First-principles data

Compound, Space group, Method, Remark, Result
triclinic Ta₆Ir₇Ge₂As₅, #1, r²SCAN, -, cell volume (Z = 1) 372.6 Å³; volume per atom 18.63 Å³
hexagonal La₆RuIn₂, #189, r²SCAN, -, volume of the unit cell (Z = 1) 286.7 Å³
cubic perovskite CsCaCl3, Pm-3m, GGA-PBEsol, -, unit-cell volume 153.2 Å³; number of atoms in the cell 5
AgAuNiSb, P3m1, HSE, -, unit cell volume 72.85 Å³; number of formula units Z 1; volume per atom 18.21 Å³
cubic YFe₄Ni₃O₁₂, #204, PBE+U, -, cell volume (40 atoms) 415.2 Å³
orthorhombic TiWSn₄, #22, r²SCAN, -, unit cell volume 1023 Å³; number of formula units Z 8
zinc blende cadmium oxide, -, AM05, -, unit cell volume 131.6 Å³; number of atoms in the cell 8; volume per atom 16.45 Å³
orthorhombic K₅SiP₃, #62, r2SCAN+rVV10, -, unit cell volume (Z = 4) 1062 Å³; volume per atom 29.50 Å³
hexagonal NaBeAs, #194, GGA-PBEsol, -, unit cell volume (Z = 2) 111.1 Å³
tetragonal Sr₂TiNbO₆, #123, SevenNet-0 (machine-learned potential), -, conventional cell volume (Z = 1) 130.2 Å³; volume per atom 13.02 Å³
orthorhombic FeBi, #63, DFT-LDA, not the ground state, volume of the conventional unit cell (Z = 4) 154.7 Å³
InO, I4/mmm, r²SCAN, -, unit cell volume 145.7 Å³; number of formula units Z 4; volume per atom 18.21 Å³
hexagonal KAs₄O₆I, #191, r²SCAN, -, cell volume V 225.0 Å³; number of atoms in the cell 12
rhombohedral AgPtCl₆, #148, r2SCAN+rVV10, -, conventional cell volume (hexagonal axes) 527.0 Å³; number of formula units Z 3
rhombohedral Pb₄HgSe₂Te₃, #160, HISS, -, cell volume (hexagonal axes) 949.4 Å³; number of formula units Z 3
TiMnSb, P4/nmm, GGA-PBEsol, -, unit cell volume 99.91 Å³; number of formula units Z 2